First-principles data

Compound & Symmetry & Case & Functional & Remark & Result \\
\hline
D4 AgSbTe2 & - & - & SOGGA & - & calculated occupied-unoccupied gap 0.000 eV \\
SnGe2Si7 & Imm2, No. 44 & cobalt-on-silicon substitution (site 4 of 7), substituted fraction x = 1/35 & LDA & - & calculated occupied-unoccupied gap 0.000 eV \\
ZrS3 & P21/m & Co substituting for Zr, 1 in 8 & rVV10 & - & calculated occupied-unoccupied gap 0.015 eV \\
chalcopyrite ZnSnAs2 & - & iron-on-tin substitution, substituted fraction x = 1/10 & optB88-vdW & - & calculated occupied-unoccupied gap 0.000 eV \\
CsAuNH3 & C2/c, No. 15 & barium-on-cesium substitution, substituted fraction x = 1/8 & HSE & - & calculated occupied-unoccupied gap 0.000 eV \\
In5AlAs3Sb3 & Pm, No. 6 & neutral indium vacancy (site 1 of 5), supercell size: 24 atoms & HSE & - & calculated occupied-unoccupied gap 0.000 eV \\
indium aluminum nitride In3Al2N5 & I-4m2, No. 119 & neutral aluminum vacancy, supercell size: 50 atoms & HSE & - & calculated occupied-unoccupied gap 0.653 eV; M_tot per cell 3 μB; largest single-site spin moment (m_max) 0.540 μB \\
Cs2SCl4Br2 & I4/mmm, No. 139 & selenium-on-bromine substitution, substituted fraction x = 1/8 & GGA-PBEsol & doubtful: the cell's symmetry or starting geometry may have kept it from a lower structure & calculated occupied-unoccupied gap 0.000 eV \\
Tl3BS3 & P21/m, No. 11 & cobalt-on-boron substitution, substituted fraction x = 1/4 & LDA & - & calculated occupied-unoccupied gap 0.191 eV \\